DFT results

r²SCAN run on LaReH10 (P-6m2) finished: net moment = 0.00 μB/formula unit
HISS run on CrNi5 (P-62m) finished: net moment = 7.44 μB/formula unit
optB86b-vdW run on monoclinic TaTe2 (No. 12) finished: net moment = 0.00 μB/formula unit
HSE run on VO2 (P21/c) finished: net moment = 1.00 μB/formula unit
r²SCAN run on V9Fe3Ga4 (No. 6) (remark: the magnetic order is undecided) finished: net moment = 1.21 μB/formula unit
r²SCAN+rVV10 run on Au4Zn3Bi2 (No. 139) finished: net moment = 0.00 μB/formula unit
r²SCAN run on Y4Hg3F18 (No. 217) finished: net moment = 0.00 μB/formula unit
r²SCAN run on FeCoNi4 (C2/m) finished: net moment = 7.41 μB/formula unit
GGA-PBE run on Hg2Mn3O8 (No. 12) (remark: other calculations of this phase find no net moment) finished: net moment = 9.00 μB/formula unit
HSE run on Cd2OS (No. 31) finished: net moment = 0.00 μB/formula unit
r²SCAN run on HfTi2C2 (No. 12) finished: net moment = 0.00 μB/formula unit
r²SCAN+U run on NaCu2O2 (No. 62) finished: net moment = 0.00 μB/formula unit
r²SCAN run on La2ScZnO (No. 123) finished: net moment = 0.85 μB/formula unit
r²SCAN+rVV10 run on SnSe2 (Pca21) finished: net moment = 0.00 μB/formula unit
r²SCAN run on ZnAl2Se4 (No. 25) finished: net moment = 0.00 μB/formula unit
r²SCAN run on SrLaO2 (No. 129) finished: net moment = 0.00 μB/formula unit